DFT results

- (110) SmRh$_{3}$C surface in Pm$\bar{3}$m, no. 221, outermost layer 2 Rh, subsurface SmRhC: r²SCAN WF 3.99 eV
- Lu5Sn3O in P63/mcm: r²SCAN electron occupation of the 5d subshell per lutetium atom 2.0, band center ε_5d − E$_{F}$ of occupied Lu states -2.77 eV, electron occupation of the 4f subshell per lutetium atom 14, band center ε_4f − E$_{F}$ of occupied Lu states -5.41 eV, electron occupation of the 5s subshell per tin atom 1.2, band center ε_5s − E$_{F}$ of occupied Sn states -7.93 eV
- MgCrVO$_{4}$ in Imma, no. 74: r2SCAN+U formation energy with respect to competing phases 4 meV/atom
- (101) La$_{2}$BeAl$_{2}$O$_{7}$ surface in P$\bar{4}$2$_{1}$m, no. 113: r²SCAN surface formation energy 1.25 J/m²
- Cs3HSe2O8 in C2/c: r²SCAN average atomic basin volume of cesium from Bader analysis 35.9 Å³, average atomic basin volume of hydrogen from Bader analysis 1.2 Å³, average atomic basin volume of selenium from Bader analysis 8.7 Å³, average atomic basin volume of oxygen from Bader analysis 18.5 Å³
- V$_{7}$Cu in I4/mmm, no. 139: PET-OMAD-S (machine-learned potential) (remark: without LO-TO splitting) top zone-centre optical mode 279 1/cm
- SrCaO$_{4}$ in P2/c, no. 13: r²SCAN minimum optical phonon frequency ω$_{min}$ at the Γ point (imaginary modes negative) 95.47 1/cm
- SrMg2F6 in P-31m: HSE theoretical VBM–CBM gap 9.38 eV
- Ni5Ge in C2/m: DFT-LDA (remark: doubtful: it includes the strain energy of another functional's geometry) formation energy -0.16 eV/atom
- Zn$_{3}$BeO$_{4}$ in I$\bar{4}$2m, no. 121, at 600 K: r²SCAN median free path ℓ of the phonons that carry heat 41 nm, median v$_{g}$ (heat carriers) 3.4 km/s, median phonon lifetime (heat-carrying modes) 9.3 ps
- MgGa$_{2}$Se$_{4}$ in P$\bar{4}$2m, no. 111: HSE (remark: doubtful) direction-averaged hole mass m$_{h}$ (harmonic mean) 0.769 m_e
- beta-Si$_{3}$N$_{4}$, O$_\text{N}$–C$_\text{N}$ complex: r²SCAN double donor level (2+/+) above E$_{v}$ -0.18 eV, donor level (+/0) above E$_{v}$ 0.68 eV
- Ba3YRh2O9 in P-3m1: r²SCAN maximum ρλ over the transport axes 60.7 ×10⁻¹⁶ Ω m², spin polarization P of the electric current -100 %
- Ni4Pt3 in Immm: r²SCAN volume per atom 12.8 Å³ per atom
- Ca$_{5}$Au$_{4}$ in P2$_{1}$/c, no. 14: r2SCAN+rVV10 incompressibility 49 GPa
- orthorhombic CaSnO$_{3}$, H$_\text{i}$ center: a hydrogen-like model (on r2SCAN's band mass) (remark: a hydrogen-like estimate) defect donor level below the conduction band edge 0.02 eV, deepest defect level measured from the nearest band edge 0.02 eV